GeNbTe6 (#6) was studied in r2SCAN+rVV10, where its unit cell volume equals 228.5 Å³, its number of atoms in the cell equals 8 and its volume per atom equals 28.56 Å³.

Within r2SCAN, zinc germanate (Zn2GeO4) (#55) is found to have a unit cell volume (14 atoms) of 143.4 Å³ and a volume per atom of 10.24 Å³.